{"formula": "Zn2GaCr3Se8", "sg": "R-3m", "xc": "r²SCAN", "μ_0M (r2SCAN) [T]": 0.00}